First-principles data

compound & symmetry & theory & bulk modulus [GPa] \\
\hline
Tl4O3 & P21/m, monoclinic & r2SCAN & 17 \\
ScTi2PtN & I4/mcm & r2SCAN & 189 \\
CuSe3Br & Pmna, orthorhombic & PBEsol, Reuss's bound, as under hydrostatic pressure & 14 \\
HfTl2Ga & Fmmm & PET-MAD-S 1.6 (machine-learned potential) & 75 \\
SrSc2S4 & Pnma & r2SCAN & 75 \\
Sc2ZnSe4 spinel & - & r2SCAN & 69 \\
InCuNiHf & F-43m, cubic & r2SCAN & 150 \\
VTiC2 & P63/mmc, hexagonal & r2SCAN & 281 \\
Al16Pd7Sc6 & Fm-3m, cubic & r2SCAN & 123 \\
CuAuY & I4mm, tetragonal & HSE06 & 90 \\
Al12Ni7La2 & P-6, hexagonal & r2SCAN & 119 \\
PdAs2O6 & Pmna & r2SCAN & 28 \\